Crystal & Space group & Functional & Result \\
\hline
In₂MnF₄ & I4/mmm & r2SCAN+U & volumetric mass density 4.95 g/cm³ \\
C₁₃H₇Cl₃O₂ & P1̄ & r2SCAN+rVV10 & calculated energy gap 3.4 eV \\
TcI2Cl2 & Immm & r2SCAN+rVV10 & effective mass of electrons along the crystallographic a axis 1.3 mₑ; effective mass of electrons along the crystallographic c axis 18 mₑ; electron effective mass along b 24 mₑ \\
Sr2BiCuO6 & C2/m & r2SCAN & bulk elastic modulus 103 GPa \\